Task: estimate the GGA-PBEsol result for TiAl2Si [I-4m2, No. 119] (in the unit cell of ZrAl2Si) (remark: doubtful).
Answer: direction-averaged ωp 2.199 eV, free-carrier plasma energy in the c direction 1.679 eV, ρ0λ averaged over transport directions 34.77 10⁻¹⁶ Ω m² and ρλ along the c-axis 50.92 10⁻¹⁶ Ω m²